r²SCAN gives BaCa(CO3)2 [P21/m] a strongest infrared line of 1466 cm-1, a strongest infrared line's intensity of 2064 km/mol, a total infrared intensity of 7176 km/mol and a highest polar longitudinal frequency of 1593 cm-1. r²SCAN gives Ti3TeO8 [P1] a strongest infrared line of 669 cm-1, a strongest infrared line's intensity of 4768 km/mol, a total infrared intensity of 18235 km/mol and a highest polar longitudinal frequency of 963 cm-1. r2SCAN+rVV10 and r2SCAN predicts that orthorhombic BaSr₂Te₃ [No. 71] has a strongest infrared line of 116 cm-1, a strongest infrared line's intensity of 294 km/mol, a total infrared intensity of 913 km/mol and a highest polar longitudinal frequency of 160 cm-1. r2SCAN+U+rVV10 and HSE06 gives NH4Fe(HCO2)Cl2 [C2/c] a strongest infrared line of 3182 cm-1, a strongest infrared line's intensity of 1627 km/mol, a total infrared intensity of 7468 km/mol and a highest polar longitudinal frequency of 3404 cm-1. r2SCAN+U and HSE06 gives rhombohedral Co₂ScSnO₆ [No. 146] a strongest infrared line of 492 cm-1, a strongest infrared line's intensity of 2572 km/mol, a total infrared intensity of 7534 km/mol and a highest polar longitudinal frequency of 702 cm-1. r2SCAN+U and HSE06 gives orthorhombic manganese(II) orthovanadate a strongest infrared line of 783 cm-1, a strongest infrared line's intensity of 2390 km/mol, a total infrared intensity of 11118 km/mol and a highest polar longitudinal frequency of 902 cm-1. r2SCAN+rVV10 and r2SCAN predicts that hexagonal BaAgAs [No. 194] has a strongest infrared line of 160 cm-1, a strongest infrared line's intensity of 365 km/mol, a total infrared intensity of 631 km/mol and a highest polar longitudinal frequency of 184 cm-1. r2SCAN+rVV10 and r2SCAN gives rhombohedral SrCa₈Bi₆ [No. 148] a strongest infrared line of 171 cm-1, a strongest infrared line's intensity of 1059 km/mol, a total infrared intensity of 3116 km/mol and a highest polar longitudinal frequency of 202 cm-1.